{"compound": "monoclinic Sr3P14", "space_group": "P21/c, no. 14", "system": "As incorporated on the P sublattice (As_{P}), lattice site 4e (0.43, 0.55, 0.82), growth environment where the defect forms most readily", "method": "r2SCAN with HSE06 band edges", "remark": "further charges may be stable", "ΔHf (EF = E_VBM + Eg/2) [eV]": 0.05}
{"compound": "CuPt-ordered InAs0.5P0.5", "space_group": "R3m, no. 160", "system": "O incorporated on the P sublattice (O_{P}), at the allowed chemical potentials that minimize its formation energy", "method": "r2SCAN+rVV10 with HSE06 band edges", "ΔHf (EF = E_VBM + Eg/2) [eV]": 1.56}